First-principles data

| Formula | Symmetry | Case | Theory | Remark | a-axis κ_ph within one 100 nm crystallite [W m-1 K-1] | Intragrain lattice thermal conductivity along b for a grain size of 100 nm [W m-1 K-1] | c-axis lattice thermal conductivity of a single 100 nm grain [W m-1 K-1] |
|---|---|---|---|---|---|---|---|
| BaP3 | No. 12 | temp. 300 K | r2SCAN+rVV10 | - | 1.7 | 1.6 | 2.2 |
| NiRhF6 | No. 148 | temp. 600 K | r2SCAN+U | - | 3.6 | 3.6 | 5.0 |
| Cd2SnSiAs4 | No. 121 | temp. 300 K | r2SCAN+rVV10 | - | 3.5 | 3.5 | 1.9 |
| NiMnFeS3 | No. 11 | temp. 300 K | r2SCAN+rVV10 | metallic, and in good metals electrons carry most of the heat; the lattice part leaves out scattering by electrons, so may be too high | 1.4 | 3.0 | 2.0 |
| Sc4Te5S | C2/m | at 300 K | r2SCAN+rVV10 | metallic, and in good metals electrons carry most of the heat; the lattice part leaves out scattering by electrons, so may be too high | 1.3 | 2.7 | 1.0 |
| barium digermanate | No. 64 | temp. 300 K | r2SCAN meta-GGA | - | 4.8 | 3.4 | 1.6 |
| ZnInAlS4 | No. 82 | temp. 300 K | r2SCAN meta-GGA | - | 4.0 | 4.0 | 4.5 |
| copper zinc silicon selenide | No. 121 | temp. 300 K | r2SCAN meta-GGA | - | 2.6 | 2.6 | 2.1 |
| Ba3In(BO3)3 | No. 148 | temp. 600 K | r2SCAN meta-GGA | - | 1.2 | 1.2 | 1.4 |
| Cu2MgSiSe2S2 | Fmm2 | at 300 K | r2SCAN meta-GGA | - | 3.6 | 2.5 | 2.1 |
| Tm2Cu(SO4)2(TeO3)2 | P-1 | at 300 K | r2SCAN meta-GGA | - | 2.0 | 1.4 | 1.4 |
| Y6TeO12 | No. 148 | temp. 600 K | r2SCAN meta-GGA | - | 2.5 | 2.5 | 3.0 |
| CuAlO(AsO4) | P21/c | at 300 K | r2SCAN meta-GGA | - | 3.9 | 5.0 | 3.5 |
| Sr2VN3 | No. 15 | temp. 600 K | r2SCAN meta-GGA | - | 1.5 | 0.86 | 1.0 |
| beta-silver gallate | - | temp. 300 K | r2SCAN meta-GGA | - | 0.71 | 0.98 | 0.83 |
| Pb3P4O13 | No. 2 | temp. 300 K | r2SCAN meta-GGA | - | 0.70 | 0.77 | 0.80 |